Simulation summary

compound & space group & functional & remark & result \\
\hline
HfZrSb & C2/c & r²SCAN & - & volume of the conventional unit cell 535.1 Å³; number of formula units Z 8; volume per atom 22.30 Å³ \\
Nb$_3$MoAl$_4$ & P$\bar{1}$ & PBEsol & - & unit-cell volume (Z = 2) 263.7 Å³ \\
InSbSe & Pm & rVV10 & - & cell volume 206.5 Å³; number of atoms in the cell 6 \\
TaNbReS$_6$ & Cm & LDA & - & unit cell volume (Z = 2) 322.3 Å³ \\
CoAuSn4 & P4/mmm & rMS-RPBEl & - & unit cell volume 132.5 Å³; number of atoms in the cell 6 \\
LiBSiO4 & I-4 & PET-OMat-S (machine-learned potential) & - & cell volume 136.2 Å³; number of formula units Z 2 \\
Li2Y2USe6 & C2/m & r²SCAN+rVV10 & - & conventional cell volume (22 atoms) 554.0 Å³; volume per atom 25.18 Å³ \\
Hf3Zr3Ru4Ir2 & P4/mmm & SevenNet-l3i5 (machine-learned potential) & - & cell volume V 210.7 Å³; number of formula units Z 1 \\
SrTh$_2$Se$_5$ & P2$_1$/c & r²SCAN+rVV10 & - & unit cell volume (32 atoms) 869.1 Å³ \\
K$_7$Sc$_{15}$S$_{18}$ & P31m & r²SCAN+rVV10 & - & cell volume 988.4 Å³; number of formula units Z 1; volume per atom 24.71 Å³ \\
Sr$_4$Al$_6$O$_{13}$ & I$\bar{4}$3m & r²SCAN+rVV10 & - & unit cell volume 739.2 Å³; number of atoms in the cell 46 \\
In$_2$Al$_2$GaAs$_5$ & C2 & PBE & - & unit cell volume 524.0 Å³; number of atoms in the cell 20; volume per atom 26.20 Å³ \\
In$_2$Al$_5$P$_3$Bi$_4$ & R3m & r²SCAN & - & unit-cell volume (hexagonal axes) 1189 Å³; number of atoms in the cell 42 \\
Al5P2Sb3 & R3m & HSE06 & - & unit cell volume (hexagonal axes) 767.7 Å³; number of atoms in the cell 30; volume per atom 25.59 Å³ \\
HgBe$_2$S$_3$ & Fdd2 & r²SCAN+rVV10 & - & cell volume 1672 Å³; number of atoms in the cell 96 \\
Mo$_6$PtNi & P4/mmm & SevenNet-0 (machine-learned potential) & doubtful: it relaxed to a cell whose proportions differ from the given one's by over 8% & cell volume V 122.0 Å³; number of formula units Z 1; volume per atom 15.25 Å³ \\
Mg$_4$Zn$_{12}$Te$_{15}$Se & Cm & HSEsol & - & volume of the unit cell 1841 Å³; number of formula units Z 2 \\
HfCuGeAs & P4/nmm & r²SCAN & - & unit cell volume 130.8 Å³; number of formula units Z 2 \\
Cr$_2$NiIn & F$\bar{4}$3m & r²SCAN & - & unit cell volume (16 atoms) 238.7 Å³ \\
hexagonal NiSe & P6$_3$/mmc & PBEsol & - & volume of the conventional unit cell (Z = 2) 58.93 Å³ \\
CdMoTe$_2$ & Cm & r²SCAN+rVV10 & - & unit cell volume 1450 Å³; number of atoms in the cell 48; volume per atom 30.21 Å³ \\
Hf4ZrTiN6 & C2/m & PET-OMat-S (machine-learned potential) & - & cell volume V 274.9 Å³; number of atoms in the cell 24; volume per atom 11.45 Å³ \\
InAl$_2$As$_3$ & P3m1 & optB88-vdW & - & volume of the unit cell (Z = 1) 155.0 Å³ \\
Mn & Im$\bar{3}$m & r²SCAN & not the ground state & unit cell volume (2 atoms) 21.56 Å³ \\